Computed values

[PET-OMat-S (machine-learned potential)] orthorhombic Ti2VC3 (Immm): bulk modulus = 265 GPa
[r2SCAN+U] rhombohedral CoAl3O6 (R3): bulk modulus = 259 GPa